Calculated properties

| Crystal | Symmetry | Functional | Result | measured |
|---|---|---|---|---|
| MgMnFeTaO6 | R3 | r²SCAN+U | modulus of rigidity (G) 78 GPa; Young's modulus 203 GPa | - |
| monoclinic intermetallic CaPtZn11 | C2/m, no. 12 | r2SCAN meta-GGA | modulus of rigidity (G) 36.5 GPa; Young's modulus 96.7 GPa; Poisson's ratio ν 0.33; mass density 7.88 g/cc; bulk modulus of elasticity 92.1 GPa | - |
| orthorhombic zinc tin oxide ZnSn2O5 | Cmcm, no. 63 | r2SCAN meta-GGA | modulus of rigidity (G) 58.1 GPa; Young's modulus 155 GPa; Poisson's ratio ν 0.34; mass density 6.08 g/cc; bulk modulus of elasticity 160 GPa; universal anisotropy 0.49 | - |
| ZrFe2CP | Cmcm | r2SCAN meta-GGA | modulus of rigidity (G) 88.1 GPa; Young's modulus 225 GPa; Poisson's ratio ν 0.28; mass density 6.74 g/cc; bulk modulus of elasticity 165 GPa; universal anisotropy 0.52 | - |
| monoclinic GeVSe3 | P21/m, no. 11 | r²SCAN+rVV10 | modulus of rigidity (G) 21.9 GPa; Young's modulus 55.5 GPa; Poisson's ratio ν 0.27; mass density 5.52 g/cc; bulk modulus of elasticity 34.0 GPa; universal anisotropy 6.0 | - |
| monoclinic niobium rhodium telluride Nb4Rh17Te4 | Cm, no. 8 | r2SCAN meta-GGA | modulus of rigidity (G) 74 GPa; Young's modulus 187 GPa | - |
| orthorhombic molybdenum nickel phosphide MoNiP | Pnma, no. 62 | r2SCAN meta-GGA | modulus of rigidity (G) 77.7 GPa; Young's modulus 211 GPa; Poisson's ratio ν 0.36; mass density 8.46 g/cc; bulk modulus of elasticity 251 GPa; universal anisotropy 1.4 | MoNiP (ordered Fe2P (C22) type, P-62m): density = 8.26 g/cm³ (measured density) |
| tetragonal NdMnPO | P4/nmm, no. 129 | r2SCAN meta-GGA | modulus of rigidity (G) 45.8 GPa; Young's modulus 116 GPa; Poisson's ratio ν 0.26; mass density 5.84 g/cc; bulk modulus of elasticity 79.3 GPa; universal anisotropy 0.56 | - |
| cubic intermetallic DyCu4Ag | F-43m, no. 216 | r2SCAN meta-GGA | modulus of rigidity (G) 43.0 GPa; Young's modulus 116 GPa; Poisson's ratio ν 0.34; mass density 9.87 g/cc; bulk modulus of elasticity 122 GPa; universal anisotropy 0.01 | - |
| ScAuGe | F-43m | r2SCAN meta-GGA | modulus of rigidity (G) 45.8 GPa; Young's modulus 120 GPa; Poisson's ratio ν 0.31; mass density 8.62 g/cc; bulk modulus of elasticity 108 GPa; universal anisotropy 0.74 | - |
| CsSmMnSe3 | Cmcm | r²SCAN+rVV10 | modulus of rigidity (G) 17.2 GPa; Young's modulus 42.6 GPa; Poisson's ratio ν 0.24; mass density 5.13 g/cc; bulk modulus of elasticity 25.4 GPa; universal anisotropy 1.3 | - |
| triclinic C18H18N4NiO6 | P-1, no. 2 | r²SCAN+rVV10 | modulus of rigidity (G) 8.7 GPa; Young's modulus 23.2 GPa; Poisson's ratio ν 0.33; mass density 1.71 g/cc; bulk modulus of elasticity 20.1 GPa; universal anisotropy 4.9 | - |